{"formula": "ZnZr₄Hf", "sg": "P4/mmm", "xc": "PET-OMat-S (machine-learned potential)", "lowest optical phonon at the zone centre (negative if imaginary) [cm⁻¹]": 61.40}
{"formula": "PdBaSiGe₂", "sg": "I4mm", "case": "+2% biaxial strain in the (100) plane", "xc": "MACE-MPA-0 (machine-learned potential)", "lowest optical phonon at the zone centre (negative if imaginary) [cm⁻¹]": 85.28}
{"formula": "SrKP", "sg": "P4/nmm", "xc": "LDA", "lowest optical phonon at the zone centre (negative if imaginary) [cm⁻¹]": 17.43}
{"formula": "CsRbLi2Zn2O4", "sg": "C222", "case": "-2% uniaxial strain along [001]", "xc": "r2SCAN", "lowest optical phonon at the zone centre (negative if imaginary) [cm⁻¹]": 49.56, "mean electronic relative permittivity": 3.415, "long-wavelength refractive index (mean over directions)": 1.848}
{"formula": "KMg4SbBi2", "sg": "P4/mmm", "case": "+0.8% uniaxial strain along [001]", "xc": "PBEsol", "lowest optical phonon at the zone centre (negative if imaginary) [cm⁻¹]": 41.41}
{"formula": "Cd2PtO4", "sg": "Pbam", "case": "on the lattice of Ca2PtO4", "xc": "PBEsol", "lowest optical phonon at the zone centre (negative if imaginary) [cm⁻¹]": 70.28}
{"formula": "Ir2NiAg2", "sg": "R-3m", "xc": "PET-OMat-S (machine-learned potential)", "lowest optical phonon at the zone centre (negative if imaginary) [cm⁻¹]": 47.28}
{"formula": "HgPbTe₂", "sg": "Pmn2₁", "case": "at 1 GPa", "xc": "PET-OMat-S (machine-learned potential)", "lowest optical phonon at the zone centre (negative if imaginary) [cm⁻¹]": 20.78}
{"formula": "Ir2Si3", "sg": "P-3m1", "xc": "PBEsol", "lowest optical phonon at the zone centre (negative if imaginary) [cm⁻¹]": 95.84, "resistivity from phonons at 300 K (in the basal plane) [μΩ cm]": 15.07, "resistivity from phonons at 300 K (along c) [μΩ cm]": 41.62, "electron-phonon coupling constant λ": 0.391, "electrons' mean free path at 300 K [nm]": 10.20}
{"formula": "Rb₂KCsTe₂", "sg": "P3̄m1", "xc": "r2SCAN", "lowest optical phonon at the zone centre (negative if imaginary) [cm⁻¹]": 39.66}
{"formula": "RuMo₂", "sg": "I4/mmm", "xc": "PET-MAD-S 1.6 (machine-learned potential)", "lowest optical phonon at the zone centre (negative if imaginary) [cm⁻¹]": 145.6}
{"formula": "ScGa2Al3", "sg": "P-4m2", "xc": "r2SCAN", "lowest optical phonon at the zone centre (negative if imaginary) [cm⁻¹]": 88.20}
{"formula": "AgGa2PTe2", "sg": "I-4m2", "xc": "r2SCAN", "lowest optical phonon at the zone centre (negative if imaginary) [cm⁻¹]": 29.15}
{"formula": "ScIr2Cd", "sg": "Fm-3m", "xc": "PET-OMat-S (machine-learned potential)", "lowest optical phonon at the zone centre (negative if imaginary) [cm⁻¹]": 109.1}
{"formula": "ZnPt₅", "sg": "P4/mmm", "xc": "vdW-DF-cx", "lowest optical phonon at the zone centre (negative if imaginary) [cm⁻¹]": 49.08}
{"formula": "AuGa5", "sg": "P-62m", "xc": "r2SCAN", "lowest optical phonon at the zone centre (negative if imaginary) [cm⁻¹]": -52.08}
{"formula": "AlSnNaF₆", "sg": "P1", "xc": "PBEsol", "lowest optical phonon at the zone centre (negative if imaginary) [cm⁻¹]": 66.77, "mean electronic relative permittivity": 2.444, "long-wavelength refractive index (mean over directions)": 1.563}
{"formula": "Sn₂Ge₂SSe₃", "sg": "R3m", "case": "+0.75% uniaxial strain along [11-20]", "xc": "r2SCAN", "lowest optical phonon at the zone centre (negative if imaginary) [cm⁻¹]": 38.01}
{"formula": "Al₆GaSb₃As₄", "sg": "C2/m", "xc": "PBEsol", "lowest optical phonon at the zone centre (negative if imaginary) [cm⁻¹]": 46.54}
{"formula": "AlNbO4", "sg": "F-43m", "xc": "BLYP", "lowest optical phonon at the zone centre (negative if imaginary) [cm⁻¹]": 57.84}
{"formula": "Be₂HgCdTe₄", "sg": "P3m1", "xc": "PET-MAD-S 1.6 (machine-learned potential)", "lowest optical phonon at the zone centre (negative if imaginary) [cm⁻¹]": 22.25}
{"formula": "Ta₃B₂S", "sg": "P6₃/mmc", "xc": "PBEsol", "lowest optical phonon at the zone centre (negative if imaginary) [cm⁻¹]": 60.58, "resistivity from phonons at 300 K (in the basal plane) [μΩ cm]": 22.21, "resistivity from phonons at 300 K (along c) [μΩ cm]": 24.92, "electron-phonon coupling constant λ": 0.483, "electrons' mean free path at 300 K [nm]": 6.955}
{"formula": "YScAg2", "sg": "P4/mmm", "xc": "PET-MAD-S 1.6 (machine-learned potential)", "lowest optical phonon at the zone centre (negative if imaginary) [cm⁻¹]": 86.59}
{"formula": "NbW₂Ta₃", "sg": "P4/mmm", "xc": "PBEsol", "lowest optical phonon at the zone centre (negative if imaginary) [cm⁻¹]": 65.21, "resistivity from phonons at 300 K (in the basal plane) [μΩ cm]": 10.07, "resistivity from phonons at 300 K (along c) [μΩ cm]": 16.41, "electron-phonon coupling constant λ": 0.596, "electrons' mean free path at 300 K [nm]": 6.175}